Task: estimate the DFT-r2SCAN result for Ra2CuO3 (Immm).
Answer: cell volume V 221.2 Å³ and number of atoms in the cell 12

Task: estimate the DFT-r2SCAN result for CoMn(CN)3 (P-1).
Answer: unit cell volume (32 atoms) 422.1 Å³ and volume per atom 13.19 Å³

Q: What does r2SCAN+rVV10 give for GeB2Se5 (P-1)?
A: The volume of the conventional unit cell is 1472 Å³ and the number of atoms in the cell is 64.

Task: estimate the SevenNet-0 (machine-learned potential) result for MgZnO2 (P3m1).
Answer: cell volume V 49.24 Å³, number of formula units Z 1 and volume per atom 12.31 Å³

Task: estimate the DFT-PBE result for LaAuIn (P-62m).
Answer: cell volume 232.6 Å³ and number of atoms in the cell 9

Task: estimate the Stillinger-Weber (force field) result for cadmium monosulfide (R3m).
Answer: cell volume (hexagonal axes) 894.0 Å³ and number of formula units Z 18

Q: What does DFT-r2SCAN give for Mg14ZrV (Amm2)?
A: The unit cell volume is 704.6 Å³ and the number of formula units Z is 2.

Task: estimate the PET-OMat-S (machine-learned potential) result for Fe3Ni (Fm-3m).
Answer: volume of the unit cell (Z = 4) 183.8 Å³